First-principles data

Compound & Space group & Theory & Result \\
\hline
Rb2MoCl4Br2 & I4/mmm & HSE & cell volume 570.9 Å³; number of atoms in the cell 18; volume per atom 31.72 Å³ \\
bixbyite dysprosium(III) oxide & - & SCAN & cell volume (Z = 16) 1175 Å³; volume per atom 14.69 Å³ \\
double perovskite Sr2AlTaO6 & Fm-3m & PET-OMat-S+D3(BJ) (machine-learned potential) & cell volume 476.5 Å³; number of atoms in the cell 40 \\
body-centered cubic elemental silver & - & CHGNet 0.3.0 (machine-learned potential) & cell volume (2 atoms) 36.01 Å³ \\